[r2SCAN meta-GGA] AgBTeS (space group #9): volume of the conventional unit cell = 316.5 Å³, number of formula units Z = 4
[optB86b-vdW] magnesiochromite (magnesium chromite): cell volume V = 580.2 Å³, number of formula units Z = 8
[PBE+U] OsCoY2O7 (space group #74): unit cell volume = 530.6 Å³, number of atoms in the cell = 44
[r2SCAN meta-GGA] VGeAs (space group #129): unit cell volume (6 atoms) = 91.20 Å³
[SevenNet-l3i5 (machine-learned potential)] CaSrSb2O2Se3 (space group #8): volume of the conventional unit cell = 434.1 Å³, number of formula units Z = 2
[r2SCAN meta-GGA] Al3P2As (space group #25): conventional cell volume (12 atoms) = 255.6 Å³
[r2SCAN meta-GGA] Bi2O3 (space group P-3m1): cell volume (Z = 1) = 76.82 Å³, volume per atom = 15.36 Å³
[Stillinger-Weber (force field)] ordered Cd0.5Hg0.5S0.5Se0.5 (space group #25): volume of the conventional unit cell (4 atoms) = 105.6 Å³
[HSEsol] AuNaTe (space group #216): unit cell volume = 289.1 Å³, number of formula units Z = 4
[r2SCAN meta-GGA] BiYLa2O4Te2 (space group #38): conventional cell volume (20 atoms) = 421.2 Å³
[PET-OMat-S (machine-learned potential)] AlCuZn2 (space group #65): unit cell volume (8 atoms) = 114.9 Å³, volume per atom = 14.36 Å³
[DFT (PBEsol)] K3NaTe2O8 (space group P-3m1): volume of the conventional unit cell = 245.0 Å³, number of atoms in the cell = 14
[PBE+U] Fe4SrO7 (space group #15): volume of the unit cell (Z = 4) = 738.7 Å³
[r2SCAN+D4] Si3I3Br4 (space group P-1): unit cell volume (20 atoms) = 745.4 Å³
[DFT (PBEsol)] MnTl12 (space group Im-3): cell volume V = 713.0 Å³, number of formula units Z = 2
[rev-vdW-DF2] MoNbTa2As4 (space group #25): unit cell volume (Z = 1) = 136.7 Å³